Computed values

La3Mg7Ga4 (No. 12)
functional: r²SCAN
Ga 4p orbital occupancy per atom: 3.2
gallium 4p band centre (filled states only, Fermi level at zero): -1.70 eV

NiFeSe4 (No. 12)
functional: r2SCAN+rVV10
Ni 3d orbital occupancy per atom: 8.6
nickel 3d band centre (filled states only, Fermi level at zero): -2.80 eV
Fe 3d orbital occupancy per atom: 6.6
iron 3d band centre (filled states only, Fermi level at zero): -2.71 eV
Se 4p orbital occupancy per atom: 4.4
selenium 4p band centre (filled states only, Fermi level at zero): -3.61 eV